Calculated properties

When Ti4Cr2Ge5 in Ibam is calculated with r2SCAN, the elastic constant C44 is 87.5 GPa, the elastic constant C55 is 79.6 GPa and the elastic constant C66 is 89.5 GPa.
We ran r2SCAN on rhombohedral CeBiSe2F2 in R-3m, rhombohedral and found that its magnitude of the Ce spin magnetic moment with spin-orbit coupling is 0.94 Bohr magnetons and its net spin magnetic moment including spin–orbit interaction is 0.99 μB per formula unit.
When Sc3As2Se in Immm is calculated with r2SCAN, the Sc 3d orbital occupancy per atom is 1.8, the E_F-referenced center of mass of the occupied Sc 3d partial DOS is -3.27 eV, the As 4s orbital occupancy per atom is 1.6, the E_F-referenced center of mass of the occupied As 4s partial DOS is -11.49 eV, the As 4p orbital occupancy per atom is 4.1 and the E_F-referenced center of mass of the occupied As 4p partial DOS is -3.34 eV.
We ran r2SCAN on tetragonal CrIrPt2 in P4mm, tetragonal and found that its worst-axis ρ_0λ is 29.0 ×10⁻¹⁶ Ω m².